Calculated properties

* Br3 Cs1 In1 (Fm3̄m), gap: HSE06, wavelength: 589, thickness: 500: r²SCAN+rVV10 with independent particles and HSE06's gap IPA optical dielectric constant 5.26